TASK gives the yttrium sulfide Y2S3 (Pnma) a calculated TASK band gap indirectness (E_dir − Eg) of 0.00 eV.

TASK gives C2H5N3S2 (P21/c) a calculated TASK band gap indirectness (E_dir − Eg) of 0.00 eV.